Computed values

Q: What does optB88-vdW give for orthorhombic CsRbAgBi (Ama2)?
A: The unit-cell volume (16 atoms) is 657.4 Å³.

Task: estimate the r²SCAN+rVV10 result for hexagonal RbAmS2 (P6_3/mmc).
Answer: unit cell volume 225.8 Å³ and number of formula units Z 2

Task: estimate the r2SCAN result for trigonal InGaN2 (P3m1).
Answer: unit-cell volume (4 atoms) 54.03 Å³ and volume per atom 13.51 Å³

Task: estimate the vdW-DF3-opt2 result for 1T-hafnium ditelluride (P-3m1).
Answer: unit-cell volume 88.83 Å³ and number of atoms in the cell 3

Q: What does r²SCAN+U give for trigonal CsPdPuCl6 (P312)?
A: The unit cell volume is 316.4 Å³, the number of formula units Z is 1 and the volume per atom is 35.16 Å³.

Q: What does PBEsol give for trigonal Sc2CuInO5 (P3m1)?
A: The conventional cell volume (9 atoms) is 110.7 Å³.

Q: What does PBE+U give for monoclinic CuCrPbO4 (C2/m)?
A: The unit cell volume is 393.7 Å³, the number of atoms in the cell is 28 and the volume per atom is 14.06 Å³.

Task: estimate the PBEsol result for Ga2LuInO6 (R3).
Answer: unit cell volume (hexagonal axes, Z = 3) 350.4 Å³ and volume per atom 11.68 Å³

Task: estimate the PBEsol result for monoclinic Sr2Nb2O7 (strontium pyroniobate) (C2/m).
Answer: cell volume (Z = 2) 387.5 Å³

Q: What does PBEsol give for Sc2PbB (P63/mmc)?
A: The unit cell volume is 157.4 Å³, the number of atoms in the cell is 8 and the volume per atom is 19.67 Å³.

Q: What does r²SCAN+D3(BJ)-ATM give for rhombohedral Au2AlGaO4 (R-3m)?
A: The cell volume (hexagonal axes) is 276.0 Å³ and the number of formula units Z is 3.

Task: estimate the r2SCAN result for triclinic La2AlCr2N5 (P-1).
Answer: cell volume V (Z = 8) 1062 Å³